Simulation summary

rocksalt EuTe (Fm-3m, cubic)
functional: optB86b-vdW
ω_TO(Γ): 120 cm-1
measured: zone-centre TO phonon 111.7 cm⁻¹ (2 K, IR measurements)